DFT results

We ran r2SCAN on Sc$_2$ZrAl (P4/mmm, tetragonal) and found that its density is 4.05 g/cm³, its energy above competing phases is 47 meV/atom, its cohesive energy is 4.59 eV/atom and its states at Fermi level is 0.93 per eV per atom. When Ir(001) on CaF2(110) (fluorite structure) is calculated with r2SCAN+rVV10 (remark: this method failed a lab check: a work of adhesion's change between two substrates), the work of separation is 0.70 J/m², the work of adhesion (at most twice the metal's surface energy) is 0.70 J/m² and the contact angle is 143 degrees. When electrons in Pb(OH)Br (Pnma) is calculated with HSE06 + SOC, the Seebeck coefficient at 900 K (doping 1e+18 per cm³) is -720 μV/K, the Seebeck coefficient at 900 K (doping 1e+19 per cm³) is -522 μV/K, the Seebeck coefficient at 900 K (doping 1e+20 per cm³) is -326 μV/K and the Seebeck coefficient at 900 K (doping 1e+21 per cm³) is -142 μV/K. We ran r2SCAN on nickel in an interstitial position (Ni$_{\mathrm{i}}$) in glassy Si$_{36.36}$N$_{18.18}$O$_{45.45}$ (at.%) (mean over sites) (remark: the same calculation in HSE06 failed its lab check in oxides; a learned potential made the glass) and found that its transition level above valence band (+2/+1) is 0.12 eV and its transition level above valence band (+1/0) is 1.99 eV. When TlBS$_3$ (P2$_1$/c, monoclinic) (at 300 K) is calculated with r2SCAN, the frequency below which heat is carried in 100 nm grains (50%) is 187 cm-1 and the frequency below which heat is carried in 100 nm grains (90%) is 274 cm-1. When SrPt4As6 (C2/c) is calculated with PBEsol (remark: doubtful: the gap is so narrow that the bands may be crossed or inverted), the calculated band gap is 0.11 eV. We ran r2SCAN on BaRhPt$_2$In$_4$ (R-3m, rhombohedral) and found that its absorption of a small sphere in water (400 to 700 nm) is 24 μm²/μm³ and its absorption of a small sphere in water (700 to 1350 nm) is 5.5 μm²/μm³. We ran HSE06+D3 on In2SiPo (I-42d) and found that its formation energy is 0.02 eV per atom. We ran PBE on hexagonal CrH (P63/mmc) and found that its spin moment of Cr is 0.00 μB. When TaHfRu$_6$ (P4/mmm, tetragonal) is calculated with HISS+SOC, the density of states within about 0.2 eV of the Fermi level is 0.923 states/eV per atom. We ran r2SCAN on SrCaAg (I4mm) and found that its nearest neighbours (Ca–Ag) is 3.20 Å and its nearest neighbours (Sr–Ag) is 3.38 Å. When Nb$_2$Pd$_3$Se$_8$ (Pbam, orthorhombic) is calculated with r2SCAN, the rms displacement at 298 K (Se, a) is 0.099 Å, the rms displacement at 298 K (Se, b) is 0.096 Å and the rms displacement at 298 K (Se, c) is 0.095 Å.